First-principles data

Q: What does DFT (r2SCAN) give for B₄Co₄LaY (P4/mmm)?
A: The resistivity times mean free path along worst axis is 19.6 ×10⁻¹⁶ Ω m².

Q: What does DFT (r2SCAN) give for AlGa₂Zn₅ (Pbam)?
A: The resistivity times mean free path along worst axis is 7.60 ×10⁻¹⁶ Ω m².

Task: estimate the DFT (r2SCAN) result for La2Pt4Sn3Bi (P-4m2).
Answer: resistivity times mean free path along worst axis 24.1 ×10⁻¹⁶ Ω m²

Task: estimate the r²SCAN+rVV10 result for AsLa₈P₃Te₄ (R3̄m).
Answer: resistivity times mean free path along worst axis 38.6 ×10⁻¹⁶ Ω m²

Task: estimate the r²SCAN+rVV10 result for barium titanium selenide (C222₁).
Answer: resistivity times mean free path along worst axis 420 ×10⁻¹⁶ Ω m²

Task: estimate the DFT (r2SCAN) result for CuNi₃Y₂ (P6₃/mmc).
Answer: resistivity times mean free path along worst axis 23.7 ×10⁻¹⁶ Ω m²

Task: estimate the DFT (r2SCAN) result for LaN₃Ni (Cmmm).
Answer: resistivity times mean free path along worst axis 205 ×10⁻¹⁶ Ω m²

Task: estimate the DFT (r2SCAN) result for Mg₂Zn₁₇ (R3̄m).
Answer: resistivity times mean free path along worst axis 13.1 ×10⁻¹⁶ Ω m²

Task: estimate the DFT (r2SCAN) result for Co₃Mo₂Si (P6₃/mmc).
Answer: resistivity times mean free path along worst axis 14.5 ×10⁻¹⁶ Ω m² and spin polarisation of current 2 %

Task: estimate the DFT (r2SCAN) result for Ir₂La₃Sn₄ (C2/m).
Answer: resistivity times mean free path along worst axis 52.0 ×10⁻¹⁶ Ω m²

Q: What does DFT (r2SCAN) give for Bi2InO6 (P321)?
A: The resistivity times mean free path along worst axis is 54.0 ×10⁻¹⁶ Ω m².

Task: estimate the DFT (r2SCAN) result for Ba₂InSn₂ (C2/m).
Answer: resistivity times mean free path along worst axis 186 ×10⁻¹⁶ Ω m²

Task: estimate the DFT (r2SCAN) result for In₂Rh₂Sn (P4/mbm).
Answer: resistivity times mean free path along worst axis 15.4 ×10⁻¹⁶ Ω m²

Task: estimate the DFT (r2SCAN) result for LaScSe₂ (R3̄m).
Answer: resistivity times mean free path along worst axis 14.8 ×10⁻¹⁶ Ω m²

Task: estimate the r²SCAN+U result for FeO₆Ru₂ (P4₂/mnm).
Answer: resistivity times mean free path along worst axis 115 ×10⁻¹⁶ Ω m²

Q: What does DFT (r2SCAN) give for Ga₂La₃Pd₄ (C2/m)?
A: The resistivity times mean free path along worst axis is 28.5 ×10⁻¹⁶ Ω m².

Q: What does DFT (r2SCAN) give for AmO₆RuSr₂ (P2₁/c)?
A: The resistivity times mean free path along worst axis is 994 ×10⁻¹⁶ Ω m² and the spin polarisation of current is 100 %.

Task: estimate the DFT (r2SCAN) result for As₃S₂SnY₆ (C2/m).
Answer: resistivity times mean free path along worst axis 42.8 ×10⁻¹⁶ Ω m²

Task: estimate the DFT (r2SCAN) result for PtPu (Cmcm).
Answer: resistivity times mean free path along worst axis 32.6 ×10⁻¹⁶ Ω m²

Q: What does r²SCAN+U give for Ruddlesden-Popper Fe₃O₁₀Sr₄?
A: The resistivity times mean free path along worst axis is 551 ×10⁻¹⁶ Ω m² and the spin polarisation of current is 100 %.

Q: What does DFT (r2SCAN) give for AuLa₄ (I4/m)?
A: The resistivity times mean free path along worst axis is 20.6 ×10⁻¹⁶ Ω m².

Task: estimate the DFT (r2SCAN) result for InScZn (P6₃/mmc).
Answer: resistivity times mean free path along worst axis 18.0 ×10⁻¹⁶ Ω m²

Task: estimate the DFT (r2SCAN) result for In₂Mg (P2/m).
Answer: resistivity times mean free path along worst axis 9.95 ×10⁻¹⁶ Ω m²

Task: estimate the DFT (r2SCAN) result for Pt₂Sc₄Zn₅ (P2/m).
Answer: resistivity times mean free path along worst axis 19.0 ×10⁻¹⁶ Ω m²